Computed values

compound  symmetry  case  method  remark  result
MnFePt2  I-4m2  -  r2SCAN  -  wavenumber of the lowest-lying optical phonon at the Brillouin zone centre (negative if imaginary) 119.9 cm⁻¹
Al3YC3  P6_3/mmc  -  PBEsol  -  wavenumber of the lowest-lying optical phonon at the Brillouin zone centre (negative if imaginary) 47.14 cm⁻¹
ZnCdCu2O4  I-42m  -  PET-OMat-S (machine-learned potential)  -  wavenumber of the lowest-lying optical phonon at the Brillouin zone centre (negative if imaginary) 102.0 cm⁻¹
RaLi4Sb2  R-3m  -  PET-MAD-S 1.6 (machine-learned potential)  -  wavenumber of the lowest-lying optical phonon at the Brillouin zone centre (negative if imaginary) 45.11 cm⁻¹
InGa3SbAs3  Amm2  -  r2SCAN  -  wavenumber of the lowest-lying optical phonon at the Brillouin zone centre (negative if imaginary) 48.39 cm⁻¹
GaAgCl3Br  P1  -2% axial strain in the [100] direction  PET-OMAD-S (machine-learned potential)  -  wavenumber of the lowest-lying optical phonon at the Brillouin zone centre (negative if imaginary) 31.22 cm⁻¹
ordered GeSe0.5Te0.5  R3m  +1.5% axial strain in the [1-100] direction  LDA  -  wavenumber of the lowest-lying optical phonon at the Brillouin zone centre (negative if imaginary) 58.51 cm⁻¹
ordered GaSb0.2As0.8  I-4  -  PBEsol  -  wavenumber of the lowest-lying optical phonon at the Brillouin zone centre (negative if imaginary) 78.00 cm⁻¹
SnGeTiO6  P312  -  MACE-MPA-0+D3(BJ) (machine-learned potential)  -  wavenumber of the lowest-lying optical phonon at the Brillouin zone centre (negative if imaginary) 128.5 cm⁻¹
TlSiTe3  C2/m  -  rVV10  -  wavenumber of the lowest-lying optical phonon at the Brillouin zone centre (negative if imaginary) 15.99 cm⁻¹
Y3Co2Ga  P4/mmm  -  HSE06  -  wavenumber of the lowest-lying optical phonon at the Brillouin zone centre (negative if imaginary) 83.93 cm⁻¹
In3NiRh2Y3  P-62m  -  PET-OMat-S (machine-learned potential)  -  wavenumber of the lowest-lying optical phonon at the Brillouin zone centre (negative if imaginary) 75.10 cm⁻¹
CuLaP2  I-4m2  -  PET-OMat-S (machine-learned potential)  -  wavenumber of the lowest-lying optical phonon at the Brillouin zone centre (negative if imaginary) 87.15 cm⁻¹
WFe2Ni  P4/mmm  at 2.5 GPa  EAM (force field)  doubtful: it relaxed to a cell whose proportions differ from the given one's by over 8%  wavenumber of the lowest-lying optical phonon at the Brillouin zone centre (negative if imaginary) 110.0 cm⁻¹
ReNbS3Se  P3m1  -  HSE06+D3(BJ)  -  wavenumber of the lowest-lying optical phonon at the Brillouin zone centre (negative if imaginary) -84.19 cm⁻¹
ordered MgTe0.2Se0.8  Immm  -  r2SCAN  -  wavenumber of the lowest-lying optical phonon at the Brillouin zone centre (negative if imaginary) 64.83 cm⁻¹; relative permittivity εr (electronic contribution, averaged over directions) 6.129; direction-averaged n(0) 2.476
InZnF6  R-3  +3.6% shear, axes [0001] and [1-100]  r2SCAN  -  wavenumber of the lowest-lying optical phonon at the Brillouin zone centre (negative if imaginary) 110.2 cm⁻¹
NbCrSr2O6  C2/m  +2% axial strain in the [010] direction  PBEsol  not the ground state  wavenumber of the lowest-lying optical phonon at the Brillouin zone centre (negative if imaginary) -37.40 cm⁻¹
ScY3O6  R-3  +1% axial strain in the [11-20] direction  r2SCAN  -  wavenumber of the lowest-lying optical phonon at the Brillouin zone centre (negative if imaginary) 106.6 cm⁻¹; relative permittivity εr (electronic contribution, averaged over directions) 3.857; direction-averaged n(0) 1.964
C40 TaSi2  -  -  PBEsol  -  wavenumber of the lowest-lying optical phonon at the Brillouin zone centre (negative if imaginary) 105.4 cm⁻¹
4H-Ge  -  uniaxial ε_[11-20] = -2.4%, ε⊥ = 0  Tersoff (force field)  -  wavenumber of the lowest-lying optical phonon at the Brillouin zone centre (negative if imaginary) 75.93 cm⁻¹
AlCuNi2  I-4m2  -  PBEsol  -  wavenumber of the lowest-lying optical phonon at the Brillouin zone centre (negative if imaginary) 188.5 cm⁻¹; phonon-limited basal-plane resistivity at 300 K 8.870 uOhm cm; phonon-induced electrical resistivity in the c direction at 300 K 4.897 uOhm cm; e-ph coupling constant 0.166; electron mean free path (EMFP) at 300 K 13.46 nm
HgScAu2Si2  P-6m2  -  PET-OMAD-S (machine-learned potential)  -  wavenumber of the lowest-lying optical phonon at the Brillouin zone centre (negative if imaginary) 68.10 cm⁻¹
CdZn3Hg2S5Se  Cm  +2.4% biaxial strain in the (001) plane  PET-MAD-S 1.6+D3(BJ) (machine-learned potential)  -  wavenumber of the lowest-lying optical phonon at the Brillouin zone centre (negative if imaginary) 10.31 cm⁻¹
Zn3Sn2Se5  I4/mmm  -  PET-OMat-S (machine-learned potential)  -  wavenumber of the lowest-lying optical phonon at the Brillouin zone centre (negative if imaginary) -93.56 cm⁻¹
ZnCuYMg  F-43m  constrained to the MgScCuZn lattice  HSE06  -  wavenumber of the lowest-lying optical phonon at the Brillouin zone centre (negative if imaginary) 122.0 cm⁻¹
In2TlRbCl4  P2/m  biaxially strained by +1.2% in the (010) plane  PBEsol  -  wavenumber of the lowest-lying optical phonon at the Brillouin zone centre (negative if imaginary) -45.20 cm⁻¹; relative permittivity εr (electronic contribution, averaged over directions) 4.251; direction-averaged n(0) 2.062
KLiTl2O2  Cm  -  PBEsol  -  wavenumber of the lowest-lying optical phonon at the Brillouin zone centre (negative if imaginary) 51.19 cm⁻¹; relative permittivity εr (electronic contribution, averaged over directions) 5.074; direction-averaged n(0) 2.252
Mg3Zn3SiO8  C2/m  -  SevenNet-l3i5 (machine-learned potential)  -  wavenumber of the lowest-lying optical phonon at the Brillouin zone centre (negative if imaginary) 73.64 cm⁻¹
MgSc2O4  Imma  -  HSE06  -  wavenumber of the lowest-lying optical phonon at the Brillouin zone centre (negative if imaginary) 170.8 cm⁻¹
HgZnSSe  P3m1  +3% biaxial strain in the (0001) plane  r2SCAN  -  wavenumber of the lowest-lying optical phonon at the Brillouin zone centre (negative if imaginary) 33.75 cm⁻¹; lattice thermal conductivity κL along c at 300 K 0.854 W m-1 K-1
ordered Si0.5Ge0.5  Fmmm  under 2 GPa pressure  Tersoff (force field)  doubtful: it relaxed to a cell whose proportions differ from the given one's by over 8%  wavenumber of the lowest-lying optical phonon at the Brillouin zone centre (negative if imaginary) 199.8 cm⁻¹